Computed values

Nb<sub>2</sub>Sn (I4/mmm)
functional: r2SCAN
energy above the convex hull: 16 meV per atom
cohesive energy of the solid: 5.57 eV atom⁻¹
D(E<sub>F</sub>): 0.42 per eV per atom
bare Sommerfeld coefficient: 2.97 mJ/(mol K²)
calculated density: 8.81 g/cc
E<sub>form</sub> (SOC): -0.194 eV atom⁻¹